First-principles data

PbLi₈O₆ [R-3, no. 148] by HSE06@PBE -> computed bandgap energy 4.03 eV
NaTlSe [F-43m] by r²SCAN -> high-frequency dielectric constant 9.28, lowest zone-center optical phonon frequency 36 cm^-1, highest Γ-point phonon frequency including LO–TO splitting 196 cm^-1, average frequency ω_avg of the polar lattice vibrations 37 cm^-1
D022 Al₃V by PW91 -> DOS within ~0.2 eV of E_F 0.196 states/eV per atom, average v_F 2.145 10⁵ m/s
TiHfCO [P4/mmm] by PBEsol -> formation energy -1.73 eV atom⁻¹
LiBO2 [Cc] by r²SCAN -> theoretical density 2.89 g/cc, cohesive energy per atom 5.92 eV atom⁻¹; vs lab value: LiBO2 (phase not stated): density 2.18 g/cm³ (298 K, monoclinic)
MnK₄Cl₆ [Im-3m, no. 229] by r2SCAN+U -> theoretical density 2.01 g/cc, energy relative to competing phases 52 meV atom⁻¹; vs lab value: MnK4Cl6 (K4CdCl6 type, R-3c): density 2.31 g/cm³ (293 K, flotation)
ordered MgTe₀.₂₅Se₀.₇₅ [Cm, no. 8] by GLLB-SC (remark: doubtful) -> direction-averaged hole mass m_h (harmonic mean) 0.684 m_e
Nb₃W [P4/mmm, no. 123] by r²SCAN -> bulk resistivity × MFP, directional mean 5.102 10⁻¹⁶ Ω m², in-plane ρ_0 × λ (⊥ c) 4.961 10⁻¹⁶ Ω m², ρλ along the c-axis 5.411 10⁻¹⁶ Ω m², ν_VRH 0.421, speed of sound (longitudinal, polycrystalline) 4.737 km/s, v_t (polycrystal) 1.746 km/s
Mn₂Rb₃P₂Cl [I4mm, no. 107] by r2SCAN+rVV10 -> atomic volume 28.4 Å3/atom
Pt₂Sc₃ [R-3, no. 148] by r²SCAN -> formation energy -1.11 eV atom⁻¹
anti-PbCl2-type Cs₂Se by HSE06 -> computed smallest valence-to-conduction band separation at the same k-point 2.92 eV
IrRu₃O₈ [C2/m, no. 12], -1.5% biaxial strain in the (001) plane by PBEsol -> computed bandgap energy 0.00 eV